Calculated properties

Ca2Sn in Pnma (at 600 K) was studied in DFT (r2SCAN), where its lattice thermal conductivity within one 100 nm grain (a) equals 0.65 W/(m K), its lattice thermal conductivity within one 100 nm grain (b) equals 0.77 W/(m K) and its lattice thermal conductivity within one 100 nm grain (c) equals 0.66 W/(m K).
Within DFT (r2SCAN), lanthanum yttrium sulfide (LaYS$_{3}$) in Pnma, no. 62 (temp. 300 K) is found to have a lattice thermal conductivity within one 100 nm grain (a) of 1.6 W/(m K), a lattice thermal conductivity within one 100 nm grain (b) of 3.0 W/(m K) and a lattice thermal conductivity within one 100 nm grain (c) of 1.2 W/(m K).
Ba2Sn in Pnma (at 600 K) was studied in DFT (r2SCAN), where its lattice thermal conductivity within one 100 nm grain (a) equals 0.39 W/(m K), its lattice thermal conductivity within one 100 nm grain (b) equals 0.40 W/(m K) and its lattice thermal conductivity within one 100 nm grain (c) equals 0.43 W/(m K).
Within DFT (r2SCAN), CaNb2O6 in C2/m (at 600 K) is found to have a lattice thermal conductivity within one 100 nm grain (a) of 2.5 W/(m K), a lattice thermal conductivity within one 100 nm grain (b) of 4.4 W/(m K) and a lattice thermal conductivity within one 100 nm grain (c) of 2.0 W/(m K).
Within r²SCAN+rVV10, cesium palladium telluride (CsPdTe) in C2/m, no. 12 (temp. 300 K) (remark: metallic, and in good metals electrons carry most of the heat; the lattice part leaves out scattering by electrons, so may be too high) is found to have a lattice thermal conductivity within one 100 nm grain (a) of 0.39 W/(m K), a lattice thermal conductivity within one 100 nm grain (b) of 1.3 W/(m K) and a lattice thermal conductivity within one 100 nm grain (c) of 0.36 W/(m K).
Within r²SCAN+rVV10, Sr$_{4}$SbPO in I4mm, no. 107 (temp. 300 K) is found to have a lattice thermal conductivity within one 100 nm grain (a) of 1.4 W/(m K), a lattice thermal conductivity within one 100 nm grain (b) of 1.4 W/(m K) and a lattice thermal conductivity within one 100 nm grain (c) of 0.79 W/(m K).
Within DFT (r2SCAN), yttrium gallium sulfide (Y$_{3}$GaS$_{6}$) in Cmc2$_{1}$, no. 36 (temp. 600 K) is found to have a lattice thermal conductivity within one 100 nm grain (a) of 1.5 W/(m K), a lattice thermal conductivity within one 100 nm grain (b) of 1.2 W/(m K) and a lattice thermal conductivity within one 100 nm grain (c) of 1.6 W/(m K).
BaSr2Fe2O6 in I4/mmm (at 300 K) was studied in r²SCAN+U, where its lattice thermal conductivity within one 100 nm grain (a) equals 3.7 W/(m K), its lattice thermal conductivity within one 100 nm grain (b) equals 3.7 W/(m K) and its lattice thermal conductivity within one 100 nm grain (c) equals 2.6 W/(m K).
Within DFT (r2SCAN), Nd3WO6(BO3) in P63 (at 600 K) is found to have a lattice thermal conductivity within one 100 nm grain (a) of 1.4 W/(m K), a lattice thermal conductivity within one 100 nm grain (b) of 1.4 W/(m K) and a lattice thermal conductivity within one 100 nm grain (c) of 1.5 W/(m K).
Within DFT (r2SCAN), potassium chromium tin sulfide (KCrSnS$_{4}$) in Pm, no. 6 (temp. 300 K) is found to have a lattice thermal conductivity within one 100 nm grain (a) of 2.5 W/(m K), a lattice thermal conductivity within one 100 nm grain (b) of 3.7 W/(m K) and a lattice thermal conductivity within one 100 nm grain (c) of 0.79 W/(m K).
Within r²SCAN+U, barium calcium chromium fluoride (BaCaCrF$_{7}$) in P2/c, no. 13 (temp. 300 K) is found to have a lattice thermal conductivity within one 100 nm grain (a) of 1.3 W/(m K), a lattice thermal conductivity within one 100 nm grain (b) of 1.2 W/(m K) and a lattice thermal conductivity within one 100 nm grain (c) of 1.0 W/(m K).
Within r²SCAN+rVV10, magnesium telluride (Mg$_{2}$Te$_{3}$) in C2/c, no. 15 (temp. 300 K) is found to have a lattice thermal conductivity within one 100 nm grain (a) of 0.76 W/(m K), a lattice thermal conductivity within one 100 nm grain (b) of 0.97 W/(m K) and a lattice thermal conductivity within one 100 nm grain (c) of 1.5 W/(m K).
Within r²SCAN+rVV10, In$_{3}$CuP$_{2}$Te$_{2}$ in P$\bar{4}$m2, no. 115 (temp. 600 K) is found to have a lattice thermal conductivity within one 100 nm grain (a) of 3.1 W/(m K), a lattice thermal conductivity within one 100 nm grain (b) of 3.1 W/(m K) and a lattice thermal conductivity within one 100 nm grain (c) of 1.7 W/(m K).
Within DFT (r2SCAN), Sm2SiO4Se in Pbcm (at 300 K) is found to have a lattice thermal conductivity within one 100 nm grain (a) of 1.8 W/(m K), a lattice thermal conductivity within one 100 nm grain (b) of 2.7 W/(m K) and a lattice thermal conductivity within one 100 nm grain (c) of 1.8 W/(m K).
magnesium cobalt fluoride (MgCoF$_{6}$) in R$\bar{3}$, no. 148 (temp. 300 K) was studied in r²SCAN+U, where its lattice thermal conductivity within one 100 nm grain (a) equals 5.8 W/(m K), its lattice thermal conductivity within one 100 nm grain (b) equals 5.8 W/(m K) and its lattice thermal conductivity within one 100 nm grain (c) equals 7.7 W/(m K).
WOBr$_{4}$ in I4, no. 79 (temp. 600 K) was studied in r²SCAN+rVV10, where its lattice thermal conductivity within one 100 nm grain (a) equals 0.38 W/(m K), its lattice thermal conductivity within one 100 nm grain (b) equals 0.38 W/(m K) and its lattice thermal conductivity within one 100 nm grain (c) equals 2.7 W/(m K).
Within r²SCAN+rVV10, 1T-PtS$_{2}$ in P$\bar{3}$m1, no. 164 (temp. 300 K) is found to have a lattice thermal conductivity within one 100 nm grain (a) of 43 W/(m K), a lattice thermal conductivity within one 100 nm grain (b) of 43 W/(m K) and a lattice thermal conductivity within one 100 nm grain (c) of 1.9 W/(m K).
Within DFT (r2SCAN), FePS in P21/c (at 300 K) is found to have a lattice thermal conductivity within one 100 nm grain (a) of 32 W/(m K), a lattice thermal conductivity within one 100 nm grain (b) of 35 W/(m K) and a lattice thermal conductivity within one 100 nm grain (c) of 35 W/(m K).
Within r²SCAN+rVV10, silver manganese indium selenide (AgMn$_{2}$InSe$_{4}$) in I$\bar{4}$2m, no. 121 (temp. 300 K) is found to have a lattice thermal conductivity within one 100 nm grain (a) of 1.1 W/(m K), a lattice thermal conductivity within one 100 nm grain (b) of 1.1 W/(m K) and a lattice thermal conductivity within one 100 nm grain (c) of 0.99 W/(m K).
Within r²SCAN+rVV10, Ba$_{3}$Te$_{2}$Se in P$\bar{3}$m1, no. 164 (temp. 300 K) is found to have a lattice thermal conductivity within one 100 nm grain (a) of 3.6 W/(m K), a lattice thermal conductivity within one 100 nm grain (b) of 3.6 W/(m K) and a lattice thermal conductivity within one 100 nm grain (c) of 3.8 W/(m K).
ordered SrTe$_{0.2}$Se$_{0.8}$ in I4/m, no. 87 (temp. 300 K) was studied in r²SCAN+rVV10, where its lattice thermal conductivity within one 100 nm grain (a) equals 4.8 W/(m K), its lattice thermal conductivity within one 100 nm grain (b) equals 4.8 W/(m K) and its lattice thermal conductivity within one 100 nm grain (c) equals 5.4 W/(m K).
Ga$_{4}$CdSb$_{4}$Se in R3m, no. 160 (temp. 300 K) was studied in r²SCAN+rVV10, where its lattice thermal conductivity within one 100 nm grain (a) equals 6.3 W/(m K), its lattice thermal conductivity within one 100 nm grain (b) equals 6.3 W/(m K) and its lattice thermal conductivity within one 100 nm grain (c) equals 2.5 W/(m K).
Within DFT (r2SCAN), vanadium iron aluminum silicide (VFe$_{4}$AlSi$_{2}$) in R$\bar{3}$m, no. 166 (temp. 600 K) is found to have a lattice thermal conductivity within one 100 nm grain (a) of 20 W/(m K), a lattice thermal conductivity within one 100 nm grain (b) of 20 W/(m K) and a lattice thermal conductivity within one 100 nm grain (c) of 18 W/(m K).
nickel niobium oxide (Ni$_{4}$Nb$_{2}$O$_{9}$) in Pbcn, no. 60 (temp. 600 K) was studied in r²SCAN+U, where its lattice thermal conductivity within one 100 nm grain (a) equals 2.5 W/(m K), its lattice thermal conductivity within one 100 nm grain (b) equals 3.0 W/(m K) and its lattice thermal conductivity within one 100 nm grain (c) equals 2.3 W/(m K).
LaPO$_{4}$ in Cmcm, no. 63 (temp. 300 K) was studied in DFT (r2SCAN), where its lattice thermal conductivity within one 100 nm grain (a) equals 5.2 W/(m K), its lattice thermal conductivity within one 100 nm grain (b) equals 5.9 W/(m K) and its lattice thermal conductivity within one 100 nm grain (c) equals 5.2 W/(m K).
Within DFT (r2SCAN), HoOCl in P4/nmm, no. 129 (temp. 600 K) is found to have a lattice thermal conductivity within one 100 nm grain (a) of 3.2 W/(m K), a lattice thermal conductivity within one 100 nm grain (b) of 3.2 W/(m K) and a lattice thermal conductivity within one 100 nm grain (c) of 0.68 W/(m K).
barium tin vanadium oxide (BaSnV$_{2}$O$_{8}$) in P$\bar{3}$, no. 147 (temp. 300 K) was studied in DFT (r2SCAN), where its lattice thermal conductivity within one 100 nm grain (a) equals 1.3 W/(m K), its lattice thermal conductivity within one 100 nm grain (b) equals 1.3 W/(m K) and its lattice thermal conductivity within one 100 nm grain (c) equals 0.87 W/(m K).
GaCa$_{2}$GeN in P2$_{1}$/m, no. 11 (temp. 600 K) was studied in DFT (r2SCAN), where its lattice thermal conductivity within one 100 nm grain (a) equals 1.5 W/(m K), its lattice thermal conductivity within one 100 nm grain (b) equals 1.9 W/(m K) and its lattice thermal conductivity within one 100 nm grain (c) equals 0.82 W/(m K).
Within r²SCAN+rVV10, potassium lanthanum telluride (KLaTe$_{2}$) in R$\bar{3}$m, no. 166 (temp. 300 K) is found to have a lattice thermal conductivity within one 100 nm grain (a) of 2.8 W/(m K), a lattice thermal conductivity within one 100 nm grain (b) of 2.8 W/(m K) and a lattice thermal conductivity within one 100 nm grain (c) of 1.4 W/(m K).
BaRbPS$_{4}$ in Pnma, no. 62 (temp. 300 K) was studied in r²SCAN+rVV10, where its lattice thermal conductivity within one 100 nm grain (a) equals 0.33 W/(m K), its lattice thermal conductivity within one 100 nm grain (b) equals 0.50 W/(m K) and its lattice thermal conductivity within one 100 nm grain (c) equals 0.36 W/(m K).
barium aluminum sulfide (BaAl$_{2}$S$_{4}$) in P4/nbm, no. 125 (temp. 600 K) was studied in r²SCAN+rVV10, where its lattice thermal conductivity within one 100 nm grain (a) equals 1.1 W/(m K), its lattice thermal conductivity within one 100 nm grain (b) equals 1.1 W/(m K) and its lattice thermal conductivity within one 100 nm grain (c) equals 4.8 W/(m K).
InGeSe$_{3}$ in P$\bar{3}$1m, no. 162 (temp. 600 K) was studied in r²SCAN+rVV10, where its lattice thermal conductivity within one 100 nm grain (a) equals 1.7 W/(m K), its lattice thermal conductivity within one 100 nm grain (b) equals 1.7 W/(m K) and its lattice thermal conductivity within one 100 nm grain (c) equals 0.42 W/(m K).